Calculated properties

GaAl₂AsSb₂ (space group P3m1, no. 156), point defect S_As (next to 4 Al), 1/8 substitution
functional: PBEsol
remark: doubtful
total spin moment ms of the cell: 0.004 Bohr magnetons
largest local spin magnetic moment μ_spin: 0.000 Bohr magnetons

Y₃CoGa₅ (space group P-62m, no. 189)
functional: r2SCAN
density of states at the Fermi energy: 0.33 per eV per atom

TlTa(PO₄)₂ (space group C2/m, no. 12)
functional: r2SCAN
formation energy: -2.5 eV atom⁻¹

fluorite EuF₂
functional: PBEsol
remark: the same as its TO mode, since it is a metal in this method
wavenumber of the LO mode at the zone centre: 175 cm-1
experiment: zone-centre LO phonon = 347 cm⁻¹ (fluorite, 298 K)